DFT results

Crystal & Symmetry & System & Functional & Remark & Defect formation energy at mid-gap [eV] \\
\hline
Bi4Mg5Ba & P-3m1 & K replacing Ba, in the growth that favours it most & r2SCAN+rVV10 with HSE06 band edges & - & -0.01 \\
clinopyroxene MgGeO3 & C2/c & Nd on Mg's site, site 4e at 0 0.73 0.25, in the growth that favours it most & r2SCAN with HSE06 band edges & further charges may be stable & 0.91 \\